First-principles data

At the G₀W₀@r2SCAN level, L12 ScAl3 in Pm-3m shows an inelastic lifetime τ of 2 eV electrons in the G0W0 approximation of 11.0 fs, an electron inelastic mean free path λ at 2 eV in the G0W0 approximation of 5.6 nm, an electron inelastic mean free path λ at 5 eV in the G0W0 approximation of 1.1 nm, a τ_h at 2 eV (G₀W₀) of 10.1 fs and an inelastic mean free path (IMFP) of 2 eV holes from G₀W₀ of 7.6 nm. According to G₀W₀@r2SCAN, Cs2Pd3Bi2 in C2/m has an inelastic lifetime τ of 2 eV electrons in the G0W0 approximation of 8.1 fs, an electron inelastic mean free path λ at 2 eV in the G0W0 approximation of 3.2 nm, an electron inelastic mean free path λ at 5 eV in the G0W0 approximation of 0.9 nm, a τ_h at 2 eV (G₀W₀) of 3.7 fs and an inelastic mean free path (IMFP) of 2 eV holes from G₀W₀ of 0.5 nm.